First-principles data

Calculations on CdLiRb2Br5 (#36) with r2SCAN+rVV10 shifted to the HSE06 gap yield an E_onset (direct absorption, α = 1/μm) of 4.36 eV, a calculated excess of the optical onset over the energy gap of 0.22 eV, an E_onset (direct absorption, α = 10/μm) of 5.09 eV, an α_direct at λ = 589 nm of 0.00 per μm and an ideal solar cell efficiency for a 0.5 μm thick absorber with direct absorption only of 0.0 %.

Calculations on PtZnC4N4 (P42/mcm) with HISS yield a lowest optical phonon frequency at Γ (imaginary shown as negative) of 41.88 cm-1.

With vdW-DF2, we obtain for K4ZnSb2 (R-3m) an average volume per atom of 45.1 Å^3/atom.

Calculations on GaCuZr (#216) with PET-OMat-S (machine-learned potential) yield a longitudinal sound velocity vl (polycrystalline) of 5.229 km/s, a polycrystalline shear wave velocity of 2.928 km/s and a Debye temperature ΘD from the average sound velocity of 370.8 K.

With r2SCAN, we obtain for CaAsF7 (#2) a distance to the convex hull of 4 meV/atom, a crystal binding energy relative to isolated atoms of 4.20 eV per atom and a calculated density of 3.65 g/cm3.

Calculations on a N_O center in HgNa2O2 (#139) (Δμ at the growth limit of lowest defect ΔHf) with r2SCAN with HSE06 band edges yield a defect formation energy at mid-gap of 3.42 eV.

With r2SCAN+rVV10 shifted to the HSE06 gap, we obtain for C14H12BBrN2O2 (#12) an index of refraction at 589 nm along a principal axis tilted 30° from a of 1.52, a refractive index n for 589 nm light polarised at 22° to the c axis of 2.02 and a refractive index along the b axis at 589 nm of 2.04.

With PBEsol, we obtain for ordered AlAs0.4Sb0.6 (#119) an E_f of -0.22 eV per atom.

With r2SCAN, we obtain for NaGaC2O6 (#148) an effective hole mass parallel to the ab plane of 4.0 m0.

Calculations on hole transport in YLiSiO4 (#14) with HSE06 + SOC yield a S at carrier concentration 1e+18 cm⁻³ and T = 600 K of 734 μV/K, a S at carrier concentration 1e+19 cm⁻³ and T = 600 K of 536 μV/K, a S at carrier concentration 1e+20 cm⁻³ and T = 600 K of 340 μV/K and a S at carrier concentration 1e+21 cm⁻³ and T = 600 K of 162 μV/K.

With r2SCAN, we obtain for CsMg2Cd2P3 (R-3m) a conduction-band effective mass of 0.34 m0.

With r2SCAN+rVV10, we obtain for SrCaSe2 (R-3m) an effective hole mass parallel to the ab plane of 0.80 m0 and a hole effective mass along c of 0.78 m0.